According to r²SCAN, InZr$_{2}$Y (space group P4/mmm) has a mean Bader basin volume V$_{Bader}$ of Y of 17.7 Å³, a mean Bader basin volume V$_{Bader}$ of Zr of 23.4 Å³ and a mean Bader basin volume V$_{Bader}$ of In of 32.3 Å³.